First-principles data

Ir3Ge (space group I4/mcm); HSE06 hybrid DFT; cell volume V: 225.2 Å³; number of formula units Z: 4
In3GaSb4 (space group P-4m2); DFT-LDA; cell volume V: 257.8 Å³; number of atoms in the cell: 8
ScZr2In3 (space group Cmmm); DFT (PBEsol); cell volume V (Z = 2): 255.4 Å³; volume per atom: 21.28 Å³
RhGaS (space group Pmn21); PET-MAD-S 1.6 (machine-learned potential); cell volume V (Z = 2): 97.49 Å³
Y4InTe2 (space group Cmcm); r²SCAN+rVV10; cell volume V: 850.1 Å³; number of formula units Z: 4; volume per atom: 30.36 Å³
CaCd2GeSi (space group I4mm); r²SCAN+D3(BJ)-ATM; cell volume V (10 atoms): 218.5 Å³
Cs3SbO4 (space group Pnma); r²SCAN+rVV10; cell volume V (Z = 4): 793.3 Å³
TlPbI3 (space group Cmcm); OFR2; cell volume V (20 atoms): 800.8 Å³; volume per atom: 40.04 Å³